Task: estimate the PET-OMAD-S (machine-learned potential) result for MgP₂ in No. 98.
Answer: volume of the conventional unit cell (Z = 4) 254.7 Å³ and volume per atom 21.23 Å³

Q: What does r2SCAN+rVV10 give for NiWF₆ in No. 148?
A: The unit-cell volume (hexagonal axes) is 292.7 Å³ and the number of formula units Z is 3.

Q: What does r²SCAN give for FrSrAsO4 in P21/m?
A: The unit-cell volume is 287.4 Å³, the number of atoms in the cell is 14 and the volume per atom is 20.53 Å³.

Task: estimate the r²SCAN result for Y₂SeH₄ in No. 166.
Answer: cell volume V (hexagonal axes, 21 atoms) 264.0 Å³ and volume per atom 12.57 Å³

Task: estimate the PET-OMat-S (machine-learned potential) result for UFe₂Si₂ in No. 139.
Answer: unit cell volume (10 atoms) 144.4 Å³

Task: estimate the r2SCAN+U result for NaCr₃O₈ in No. 12.
Answer: unit cell volume (24 atoms) 314.6 Å³ and volume per atom 13.11 Å³

Q: What does GGA-PBEsol give for AuCuIn₄ in No. 97?
A: The conventional cell volume is 245.0 Å³, the number of formula units Z is 2 and the volume per atom is 20.42 Å³.

Task: estimate the r2SCAN+U result for Hg₂GeO₄ in No. 88.
Answer: cell volume V 515.8 Å³, number of atoms in the cell 28 and volume per atom 18.42 Å³

Task: estimate the AM05 result for CdHgAsCl in No. 156.
Answer: unit cell volume 120.8 Å³ and number of atoms in the cell 4

Q: What does r²SCAN give for AuAsTe in C2/m?
A: The conventional cell volume (12 atoms) is 296.5 Å³ and the volume per atom is 24.71 Å³.

Task: estimate the r2SCAN+D3(BJ)-ATM result for InAlS3 in C2/m.
Answer: cell volume V 466.1 Å³ and number of formula units Z 4

Q: What does PET-OMat-S (machine-learned potential) give for WCo₂ in No. 12?
A: The cell volume V is 146.5 Å³ and the number of atoms in the cell is 12.